DFT results

r2SCAN+rVV10 predicts that RhPt2Cu2Ni3 (C2/m) has a cell volume per atom of 12.3 Å³ per atom. HSE12s predicts that BaRh2Sn (R-3m) has a cell volume per atom of 24.3 Å³ per atom. GGA-PBEsol predicts that Ag3Pd2Sn (C2) (pressure: 7.5 GPa) has a cell volume per atom of 15.8 Å³ per atom. optB88-vdW gives RbAg2AuS2 (C2/m) (remark: doubtful: it relaxed to a cell whose proportions differ from the given one's by over 8%) a cell volume per atom of 27.5 Å³ per atom.